DFT results

## KMg2Pt (Cmcm, No. 63)
r2SCAN+rVV10 results
volume of the unit cell (16 atoms): 429.3 Å³
volume per atom: 26.83 Å³

## Cu2InGaS4 (I-4, No. 82)
LDA results
volume of the unit cell: 301.8 Å³
number of formula units Z: 2
volume per atom: 18.86 Å³

## WH (P63/mmc)
r²SCAN results
volume of the unit cell: 35.11 Å³
number of formula units Z: 2
volume per atom: 8.778 Å³

## ordered Hf0.5Zr0.25Ti0.25N (Cm, No. 8)
LDA results
volume of the unit cell: 172.8 Å³
number of atoms in the cell: 16

## TaNbCN (P3m1)
r²SCAN results
volume of the unit cell (Z = 1): 44.65 Å³

## BeMgGe2As4 (I-42m, No. 121)
HSE results
volume of the unit cell (16 atoms): 352.6 Å³
volume per atom: 22.04 Å³

## rocksalt ScSe
PET-OMAD-S (machine-learned potential) results
volume of the unit cell: 157.1 Å³
number of atoms in the cell: 8

## IrCo2Ni (P4/mmm, No. 123)
r²SCAN results
remark: doubtful
volume of the unit cell: 47.97 Å³
number of formula units Z: 1

## Hf2TeSe (Imma, No. 74)
r2SCAN+D3(BJ) results
volume of the unit cell: 369.7 Å³
number of formula units Z: 4
volume per atom: 23.11 Å³

## HfAs2 (P4/nmm, No. 129)
r²SCAN results
volume of the unit cell: 112.9 Å³
number of formula units Z: 2

## YRh2P2 (P4/nmm)
r²SCAN results
volume of the unit cell (Z = 2): 159.0 Å³

## YHgGa2Al (F222, No. 22)
PET-OMat-S (machine-learned potential) results
volume of the unit cell (20 atoms): 411.7 Å³
volume per atom: 20.59 Å³

## Ag4CoIr3Te8 (R-3m, No. 166)
MACE-MPA-0 (machine-learned potential) results
volume of the unit cell (hexagonal axes, Z = 3): 1305 Å³

## Ge5Sn7 (Cm, No. 8)
GGA-PBEsol results
volume of the unit cell (Z = 2): 710.4 Å³

## ordered Sn0.4375Ge0.375Si0.1875 (Pm, No. 6)
r²SCAN results
volume of the unit cell: 435.8 Å³
number of atoms in the cell: 16
volume per atom: 27.24 Å³

## MgSnF6 (P4/mmm, No. 123)
PET-MAD-S 1.6+D3(BJ) (machine-learned potential) results
volume of the unit cell (8 atoms): 127.8 Å³